Calculated properties

r2SCAN and HSE06 run on Ag₂FeSiS₄ (Pc) finished: low-frequency dielectric constant = 8.2